crystal & symmetry & functional & remark & vibrational entropy at 50 K [J/(mol K)] & vibrational entropy at 100 K [J/(mol K)] & vibrational entropy at 200 K [J/(mol K)] & vibrational entropy at 298 K [J/(mol K)] & vibrational entropy at 600 K [J/(mol K)] & vibrational entropy at 1000 K [J/(mol K)] \\
\hline
Mg$_{2}$CoTa$_{2}$O$_{8}$ & C2/c & r2SCAN+U & - & 13 & 52 & 147 & 233 & 424 & 581 \\
NiInGaF$_{6}$ & P312 & r2SCAN+U & - & 36.9 & 87.3 & 179.1 & 250.2 & 394.2 & 505.8 \\
HgGa$_{2}$Se$_{2}$ & R-3m & r2SCAN+rVV10 & At 298 K the displacement of Hg is too large for harmonic theory to hold & 62.5 & 112.5 & 183.0 & 229.5 & 314.5 & 377.5 \\
ZrGeF$_{6}$ & P2/c & r2SCAN+rVV10 & - & 16.8 & 54.4 & 132.8 & 195.2 & 322.4 & 421.6 \\
Gd3RuO7 & Cmc21 & r²SCAN & - & 22 & 70 & 167 & 248 & 417 & 551 \\
Li$_{4}$Ga$_{3}$Si$_{3}$O$_{12}$Br & P-43n & r²SCAN & - & 30 & 99 & 253 & 393 & 713 & 984 \\
Cu$_{2}$HgGeSe$_{3}$S & Cm & r²SCAN & - & 53.6 & 126.4 & 236.8 & 310.4 & 445.6 & 546.4 \\
SrMg2CrN4 & Pmn21 & r²SCAN & - & 8.8 & 32.8 & 89.6 & 140.8 & 256.8 & 352.8 \\